Computed values

Formula & Space group & Case & Method & Result \\
\hline
UNi$_2$Ge$_2$ & I4/mmm & (100) biaxial strain, ε = +3% & GGA-PBEsol & net magnetic moment μ 0.00 μB per atom \\
zinc blende magnesium telluride & - & - & r2SCAN+rVV10 & aa component of the lattice thermal conductivity tensor at 300 K (BTE with r2SCAN force constants) 15.24 W m⁻¹ K⁻¹; r2SCAN lattice thermal conductivity κ$_L$ in the b direction at 300 K from the phonon Boltzmann equation 15.24 W m⁻¹ K⁻¹; lattice thermal conductivity along [001] at 300 K obtained by solving the BTE with r2SCAN force constants 15.24 W m⁻¹ K⁻¹; phonon mean-free-path at a normalised accumulated thermal conductivity of 0.5 at 300 K (Peierls–Boltzmann equation, r²SCAN) 122.5 nm; r2SCAN-BTE orientationally averaged lattice thermal conductivity at 300 K in the isotopically pure limit 16.00 W m⁻¹ K⁻¹; four-phonon scattering fraction for heat-carrying modes at 300 K from the Boltzmann transport equation with r2SCAN 19.0 % \\